Simulation summary

Q: What does the study of a defect (r2SCAN, along one configuration coordinate) give for Cu replacing Be in MgBeSn2P4 (I-4)?
A: The full width at half-maximum (FWHM) of the defect-related PL band at room temperature is 0.18 eV.

Q: What does the study of a defect (r2SCAN, along one configuration coordinate) give for Fe replacing Ag in Ag2CdSiS4 (I-42m)?
A: The full width at half-maximum (FWHM) of the defect-related PL band at room temperature is 0.22 eV.

Q: What does the study of a defect (r2SCAN, along one configuration coordinate) give for Pd on Sc's site in Y3ScO6 (Ia-3)?
A: The full width at half-maximum (FWHM) of the defect-related PL band at room temperature is 0.69 eV and the defect electron-phonon coupling strength (Huang-Rhys S) is 28.1.

Q: What does the study of a defect (r2SCAN, along one configuration coordinate) give for Na replacing Cd in beta-cadmium diphosphide (P43212)?
A: The full width at half-maximum (FWHM) of the defect-related PL band at room temperature is 0.14 eV.